DFT results

At the r2SCAN+U level, ZnNiVO9P2 (Pnma) shows an E_above_hull of 38 meV atom⁻¹ and a mass per unit volume of 3.99 g/cm3.
At the r2SCAN level, AuSbOSe (P2_1) shows an E_above_hull of 104 meV atom⁻¹, a cohesion energy of 3.41 eV/atom, a mass per unit volume of 6.69 g/cm3 and a SOC-corrected formation energy of -0.554 eV/atom.
According to r2SCAN, IrLiNaF6 (P-31c) has an E_above_hull of 11 meV atom⁻¹, a cohesion energy of 4.04 eV/atom, a mass per unit volume of 4.91 g/cm3, a SOC-corrected formation energy of -2.394 eV/atom and a SOC-corrected cohesive energy of 3.98 eV/atom.
At the r2SCAN+U level, Cr2PdAg2O6 (C2/m) shows an E_above_hull of 43 meV atom⁻¹ and a mass per unit volume of 6.04 g/cm3.
According to r2SCAN, TiGa2BaO6 (C2/c) has an E_above_hull of 132 meV atom⁻¹, a cohesion energy of 5.56 eV/atom and a mass per unit volume of 4.47 g/cm3.
According to r2SCAN+U, V2CoSrNa2O8 (P2_1/c) has an E_above_hull of 0.0 meV atom⁻¹ and a mass per unit volume of 3.93 g/cm3.
At the r2SCAN level, KRuS2O8 (C2/m) shows an E_above_hull of 0.0 meV atom⁻¹, a cohesion energy of 4.48 eV/atom and a mass per unit volume of 3.35 g/cm3.
According to r2SCAN+rVV10, Ba2AlGeP (P21/m) has an E_above_hull of 50 meV atom⁻¹, a cohesion energy of 4.03 eV/atom and a mass per unit volume of 4.16 g/cm3.
According to r2SCAN+rVV10, Nb6LaRbCl18 (R3) has an E_above_hull of 0.0 meV atom⁻¹, a cohesion energy of 4.53 eV/atom and a mass per unit volume of 3.63 g/cm3.
At the r2SCAN level, Li4RhHfO6 (C2) shows an E_above_hull of 29 meV atom⁻¹, a cohesion energy of 5.20 eV/atom, a mass per unit volume of 5.94 g/cm3 and a SOC-corrected formation energy of -2.268 eV/atom.
At the r2SCAN level, Ba7AgB6O18 (P-1) shows an E_above_hull of 13 meV atom⁻¹, a cohesion energy of 6.01 eV/atom and a mass per unit volume of 4.92 g/cm3.
In experiments on CuDy3GeS7 (P63), the density is 5.839 g/cm³ (hexagonal, calculated from X-ray cell). According to r2SCAN, CuDy3GeS7 (P6_3) (remark: 4f levels left out) has an E_above_hull of 0.0 meV atom⁻¹ and a mass per unit volume of 5.78 g/cm3.
According to r2SCAN+rVV10, Sr5Sb4 (Cmce) has an E_above_hull of 0.0 meV atom⁻¹, a cohesion energy of 3.58 eV/atom, a mass per unit volume of 4.84 g/cm3 and a SOC-corrected formation energy of -1.255 eV/atom.
At the r2SCAN level, KMg2ReN4 (Pmn21) shows an E_above_hull of 0.0 meV atom⁻¹, a cohesion energy of 4.57 eV/atom, a mass per unit volume of 4.68 g/cm3 and a SOC-corrected formation energy of -0.695 eV/atom.
At the r2SCAN+rVV10 level, Ta3TeCl7 (P-3m1) shows an E_above_hull of 0.0 meV atom⁻¹, a cohesion energy of 4.79 eV/atom, a mass per unit volume of 5.91 g/cm3 and a SOC-corrected formation energy of -1.450 eV/atom.
According to r2SCAN+rVV10, RbPbIrCl6 (P-31c) has an E_above_hull of 75 meV atom⁻¹, a cohesion energy of 3.44 eV/atom, a mass per unit volume of 4.21 g/cm3 and a SOC-corrected formation energy of -1.261 eV/atom.
At the r2SCAN+U level, SrMnSe2O6 (P2_1/c) shows an E_above_hull of 0.0 meV atom⁻¹ and a mass per unit volume of 4.14 g/cm3.
According to r2SCAN+rVV10, Ba2As2Te5 (P21) has an E_above_hull of 6 meV atom⁻¹, a cohesion energy of 3.52 eV/atom, a mass per unit volume of 5.65 g/cm3 and a SOC-corrected formation energy of -0.950 eV/atom.
At the r2SCAN level, CaHgC2O6 (R-3) shows an E_above_hull of 0.0 meV atom⁻¹, a cohesion energy of 5.21 eV/atom, a mass per unit volume of 4.88 g/cm3 and a SOC-corrected formation energy of -1.725 eV/atom.
At the r2SCAN+rVV10 level, Al2Si4O12 (P-1) shows an E_above_hull of 82 meV atom⁻¹, a cohesion energy of 6.29 eV/atom and a mass per unit volume of 2.77 g/cm3.
According to r2SCAN+rVV10, C8H15N3O3S (P-1) has an E_above_hull of 269 meV atom⁻¹, a cohesion energy of 4.31 eV/atom and a mass per unit volume of 1.46 g/cm3.
At the r2SCAN+rVV10 level, CsK2MoS4 (Fmm2) shows an E_above_hull of 42 meV atom⁻¹, a cohesion energy of 3.78 eV/atom and a mass per unit volume of 2.97 g/cm3.
According to r2SCAN, NaSi2N3 (Cmc2_1) has an E_above_hull of 0.0 meV atom⁻¹, a cohesion energy of 5.35 eV/atom and a mass per unit volume of 3.18 g/cm3.
At the r2SCAN+rVV10 level, C16H32Cl2Ga2N2O2 (P-1) shows an E_above_hull of 143 meV atom⁻¹, a cohesion energy of 4.25 eV/atom and a mass per unit volume of 1.55 g/cm3.
When Sn2SiS4 (monoclinic, P21/c) is measured, the density is 3.869 g/cm³ (X-ray density). At the r2SCAN+rVV10 level, Sn2SiS4 (P2_1/m) shows an E_above_hull of 30 meV atom⁻¹, a cohesion energy of 4.03 eV/atom, a mass per unit volume of 3.87 g/cm3 and a SOC-corrected formation energy of -0.588 eV/atom.
According to r2SCAN, Na3ScNp2S6 (C2/m) has an E_above_hull of 13 meV atom⁻¹, a cohesion energy of 4.75 eV/atom, a mass per unit volume of 4.74 g/cm3 and a SOC-corrected formation energy of -1.887 eV/atom.
At the r2SCAN+U level, TbCu(SO4)(OH)3 (Pnma) (remark: 4f levels left out) shows an E_above_hull of 0.0 meV atom⁻¹, a mass per unit volume of 4.46 g/cm3 and a total mag. moment w/o 4f contribution of 1 μB per formula unit.
According to r2SCAN+rVV10, K2Tl2P2S6 (C2/m) has an E_above_hull of 47 meV atom⁻¹, a cohesion energy of 3.44 eV/atom, a mass per unit volume of 3.79 g/cm3 and a SOC-corrected formation energy of -0.740 eV/atom.
According to r2SCAN+rVV10, AgRb3S2 (Ibam) has an E_above_hull of 58 meV atom⁻¹, a cohesion energy of 2.94 eV/atom and a mass per unit volume of 3.39 g/cm3.
According to r2SCAN+rVV10, Rb5PTe (P4/mmm) has an E_above_hull of 0.0 meV atom⁻¹, a cohesion energy of 2.15 eV/atom, a mass per unit volume of 3.37 g/cm3 and a SOC-corrected formation energy of -0.690 eV/atom.
At the r2SCAN level, BaAg4S3 (Cmcm) shows an E_above_hull of 33 meV atom⁻¹, a cohesion energy of 3.49 eV/atom and a mass per unit volume of 6.23 g/cm3.
At the r2SCAN level, MgCu2Se2 (R-3m) shows an E_above_hull of 71 meV atom⁻¹, a cohesion energy of 3.53 eV/atom and a mass per unit volume of 5.71 g/cm3.